| Crystal | Symmetry | Method | Remark | Result |
|---|---|---|---|---|
| Br₃GeRb₅Zn | P4/nmm | DFT-r2SCAN | - | unit cell volume (20 atoms) 900.2 Å³ |
| KNaLiNiO2 | I-4m2 | DFT-r2SCAN | - | unit cell volume (Z = 2) 175.2 Å³ |
| NbPt₄ | I4/m | DFT-PBEsol | - | unit cell volume 153.3 Å³; number of atoms in the cell 10 |
| MgPb₂S₃ | Immm | AM05 | - | volume of the unit cell (12 atoms) 284.2 Å³; volume per atom 23.68 Å³ |
| AlAu₂CuTe₄ | P1 | DFT-r2SCAN | - | cell volume V (16 atoms) 457.5 Å³; volume per atom 28.59 Å³ |
| HgMgS₄Zn₂ | I4̄2m | r2SCAN+D3(BJ) | - | unit-cell volume 343.1 Å³; number of formula units Z 2 |
| Ba₂S₂Se₃Si | Cm | DFT-PBEsol | - | unit-cell volume 454.1 Å³; number of atoms in the cell 16 |
| AlAuCdTe₃ | Cm | MACE-MPA-0 (machine-learned potential) | - | unit cell volume (12 atoms) 394.8 Å³ |
| C₅Hf₃NSc₂Y | P1 | PET-OMAD-S (machine-learned potential) | - | conventional cell volume (12 atoms) 152.0 Å³ |
| AlCoSc₃ | P6₃/mmc | MACE-MPA-0 (machine-learned potential) | - | unit cell volume 198.9 Å³; number of atoms in the cell 10 |
| C₃GeV₆ | P2₁/m | DFT-r2SCAN | - | unit-cell volume (Z = 2) 220.4 Å³ |
| ErMnIr4 | F-43m | PET-OMat-S (machine-learned potential) | not the ground state | unit-cell volume (Z = 4) 409.7 Å³; volume per atom 17.07 Å³ |
| MoNi₄ReTi₆ | I4/mmm | r2SCAN+rVV10 | - | volume of the unit cell 334.6 Å³; number of atoms in the cell 24 |
| AuInNi | Imma | OFR2 | - | volume of the unit cell (Z = 4) 216.3 Å³ |
| Pb2ZrTiO6 | P4/mmm | DFT-PBE | - | volume of the conventional unit cell (10 atoms) 136.5 Å³ |
| cadmium oxide (CdO) | Fm3̄m | LDA+U | - | volume of the unit cell (Z = 4) 99.27 Å³; volume per atom 12.41 Å³ |
| InSc₂Zn | Pmmm | DFT-r2SCAN | - | cell volume V (4 atoms) 81.34 Å³ |
| orthorhombic barium orthosilicate | - | r2SCAN+rVV10 | - | conventional cell volume 441.3 Å³; number of atoms in the cell 28 |
| Be₂H₆Mg | P2₁ | DFT-r2SCAN | - | cell volume (18 atoms) 154.1 Å³ |
| AsBi₆Cl₂O₈PSb₂ | P1 | MACE-MPA-0 (machine-learned potential) | - | cell volume V 407.3 Å³; number of formula units Z 1 |
| Ti2VPd8 | C2/m | DFT-r2SCAN | - | cell volume 328.5 Å³; number of formula units Z 2 |
| Ag₂MgS₄Si | I4̄ | BEEF-vdW | - | volume of the conventional unit cell (Z = 2) 360.5 Å³ |
| ordered Hg₀.₅Zn₀.₅As₂ | P1 | r2SCAN+rVV10 | - | cell volume (24 atoms) 597.4 Å³; volume per atom 24.89 Å³ |
| double perovskite cesium sodium indium chloride | - | DFT-PBE | - | unit cell volume 1239 Å³; number of atoms in the cell 40; volume per atom 30.97 Å³ |
| Rh2B3 | P63/mmc | DFT-r2SCAN | - | unit cell volume 97.45 Å³; number of formula units Z 2; volume per atom 9.745 Å³ |
| CSi₇ | C2/m | PET-OMat-S (machine-learned potential) | - | cell volume (Z = 2) 302.4 Å³ |
| palladium ditelluride (PdTe₂) | P3̄m1 | DFT (LDA) | - | conventional cell volume 70.46 Å³; number of formula units Z 1 |
| Ge₃Se₂Te | P3m1 | r2SCAN+rVV10 | - | volume of the conventional unit cell (Z = 1) 145.4 Å³ |
| NiCu2Al | I4/mmm | DFT-r2SCAN | - | unit cell volume (8 atoms) 93.19 Å³ |
| Ba2ZrHfO6 | P4/mmm | DFT-PBEsol | - | unit cell volume 144.4 Å³; number of atoms in the cell 10 |
| GaSc₂Zn | Fm3̄m | DFT (LDA) | - | unit cell volume 275.2 Å³; number of atoms in the cell 16; volume per atom 17.20 Å³ |
| Al2TeSe4 | C2/m | HSE06+D3 | - | unit cell volume 379.7 Å³; number of atoms in the cell 14; volume per atom 27.12 Å³ |